Simulation summary

DFT-PBEsol run on Li5BCH2 in P-6m2 finished: phonon-limited electrical resistivity at room temperature in the lowest-resistivity direction = 14.31 uOhm cm, resistivity anisotropy ρ_max/ρ_min = 39.83, ρ_ph(77 K) from Ziman's resistivity formula = 1.78 uOhm cm, phonon-limited temperature coefficient of resistivity α (300 K) = 0.44 % per K, Drude transport lifetime τ_tr at room temperature = 15.8 fs, DFT-PBEsol intraband plasma frequency = 3.83 eV
DFT-PBEsol run on PbThSe in P4/nmm finished: phonon-limited electrical resistivity at room temperature in the lowest-resistivity direction = 7.79 uOhm cm, resistivity anisotropy ρ_max/ρ_min = 16.83, ρ_ph(77 K) from Ziman's resistivity formula = 2.28 uOhm cm, phonon-limited temperature coefficient of resistivity α (300 K) = 0.35 % per K, Drude transport lifetime τ_tr at room temperature = 20.2 fs, DFT-PBEsol intraband plasma frequency = 4.63 eV
DFT-r2SCAN run on RbRhP in P4/nmm finished: phonon-limited electrical resistivity at room temperature in the lowest-resistivity direction = 16.33 uOhm cm
DFT-r2SCAN run on CeIr in Cmcm finished: phonon-limited electrical resistivity at room temperature in the lowest-resistivity direction = 14.65 uOhm cm, resistivity anisotropy ρ_max/ρ_min = 1.49, phonon-limited resistivity at 77 K from the Ziman formula (r2SCAN) = 3.57 uOhm cm, phonon-limited temperature coefficient of resistivity α (r2SCAN, 300 K) = 0.34 % per K, electron transport lifetime τ_tr at room temperature (Drude model, r2SCAN) = 19.2 fs, ħω_p (r²SCAN) = 3.87 eV
DFT-r2SCAN run on BaMg2Ag2 in I4/mmm finished: phonon-limited electrical resistivity at room temperature in the lowest-resistivity direction = 12.76 uOhm cm, resistivity anisotropy ρ_max/ρ_min = 1.48, phonon-limited resistivity at 77 K from the Ziman formula (r2SCAN) = 2.77 uOhm cm, phonon-limited temperature coefficient of resistivity α (r2SCAN, 300 K) = 0.35 % per K, electron transport lifetime τ_tr at room temperature (Drude model, r2SCAN) = 14.8 fs, ħω_p (r²SCAN) = 4.81 eV
DFT-r2SCAN run on YCoIn5 in P4/mmm finished: phonon-limited electrical resistivity at room temperature in the lowest-resistivity direction = 11.61 uOhm cm, resistivity anisotropy ρ_max/ρ_min = 1.87, phonon-limited resistivity at 77 K from the Ziman formula (r2SCAN) = 2.50 uOhm cm, phonon-limited temperature coefficient of resistivity α (r2SCAN, 300 K) = 0.35 % per K, electron transport lifetime τ_tr at room temperature (Drude model, r2SCAN) = 18.8 fs, ħω_p (r²SCAN) = 4.35 eV
DFT-PBEsol run on Ni2GaAl in Fm-3m finished: phonon-limited electrical resistivity at room temperature in the lowest-resistivity direction = 7.61 uOhm cm, resistivity anisotropy ρ_max/ρ_min = 1.00, ρ_ph(77 K) from Ziman's resistivity formula = 1.27 uOhm cm, phonon-limited temperature coefficient of resistivity α (300 K) = 0.36 % per K, Drude transport lifetime τ_tr at room temperature = 12.2 fs, DFT-PBEsol intraband plasma frequency = 7.26 eV
DFT-PBEsol run on Zr2PTe2 in P-3m1 finished: phonon-limited electrical resistivity at room temperature in the lowest-resistivity direction = 36.09 uOhm cm, resistivity anisotropy ρ_max/ρ_min = 6.65, ρ_ph(77 K) from Ziman's resistivity formula = 7.70 uOhm cm, phonon-limited temperature coefficient of resistivity α (300 K) = 0.369 % per K, Drude transport lifetime τ_tr at room temperature = 8.3 fs, DFT-PBEsol intraband plasma frequency = 3.43 eV
DFT-PBEsol run on CsRuIrAs2 in I-4m2 finished: phonon-limited electrical resistivity at room temperature in the lowest-resistivity direction = 17.19 uOhm cm, resistivity anisotropy ρ_max/ρ_min = 26.10, ρ_ph(77 K) from Ziman's resistivity formula = 4.40 uOhm cm, phonon-limited temperature coefficient of resistivity α (300 K) = 0.36 % per K, Drude transport lifetime τ_tr at room temperature = 27.0 fs, DFT-PBEsol intraband plasma frequency = 2.68 eV
DFT-r2SCAN run on Sn4Sb3 in C2/m finished: phonon-limited electrical resistivity at room temperature in the lowest-resistivity direction = 15.40 uOhm cm, resistivity anisotropy ρ_max/ρ_min = 1.96, phonon-limited resistivity at 77 K from the Ziman formula (r2SCAN) = 4.78 uOhm cm, phonon-limited temperature coefficient of resistivity α (r2SCAN, 300 K) = 0.342 % per K, electron transport lifetime τ_tr at room temperature (Drude model, r2SCAN) = 4.8 fs, ħω_p (r²SCAN) = 6.76 eV
DFT-PBEsol run on CaCu5-type SrPt5 finished: phonon-limited electrical resistivity at room temperature in the lowest-resistivity direction = 11.81 uOhm cm, resistivity anisotropy ρ_max/ρ_min = 1.62, ρ_ph(77 K) from Ziman's resistivity formula = 3.22 uOhm cm, phonon-limited temperature coefficient of resistivity α (300 K) = 0.35 % per K, Drude transport lifetime τ_tr at room temperature = 13.3 fs, DFT-PBEsol intraband plasma frequency = 4.82 eV
DFT-r2SCAN run on Li2PdPt in P-3m1 finished: phonon-limited electrical resistivity at room temperature in the lowest-resistivity direction = 3.22 uOhm cm, resistivity anisotropy ρ_max/ρ_min = 3.66, phonon-limited resistivity at 77 K from the Ziman formula (r2SCAN) = 0.70 uOhm cm, phonon-limited temperature coefficient of resistivity α (r2SCAN, 300 K) = 0.36 % per K, electron transport lifetime τ_tr at room temperature (Drude model, r2SCAN) = 27.6 fs, ħω_p (r²SCAN) = 6.46 eV